Computed values

r2SCAN with HSE06 band edges predicts that an yttrium-site vacancy (VY) in YSi₃N₅ (No. 19) (in the growth environment that most promotes this defect) has a defect formation energy at mid-gap of 3.59 eV.
r2SCAN with HSE06 band edges predicts that silicon-site aluminum (AlSi) in Ba₂Si (No. 62) (in the growth environment that most promotes this defect) has a defect formation energy at mid-gap of 0.49 eV.
r2SCAN with HSE06 band edges gives Cl on O's site in Lu(SeO3)F (P21/m) (site 2e at 0.08 0.25 0.47, in the growth that favours it most) a defect formation energy at mid-gap of 2.03 eV.
r2SCAN+rVV10 with HSE06 band edges predicts that Al vacancy in MgAl2S4 (R-3m) (in the growth that favours it most) (remark: further charges may be stable) has a defect formation energy at mid-gap of 1.46 eV.